Simulation summary

formula; space group; method; result
Cr5Ge3B; P6_3/mcm; r²SCAN + spin-orbit coupling; "magnetic anisotropy constant 0.19 MJ/m³; magnetic anisotropy energy 0.026 meV per magnetic atom; magnetic anisotropy field 0.59 T; magnetic hardness parameter 0.61; bound on the energy product 127 kJ/m³; spin magnetisation 0.80 T"
CsLiPuTe3; Cmcm; r²SCAN+rVV10; "energy above hull 33 meV/atom; cohesive energy 3.52 eV/atom; density 5.91 g/cm³; formation energy with spin-orbit coupling -1.256 eV/atom"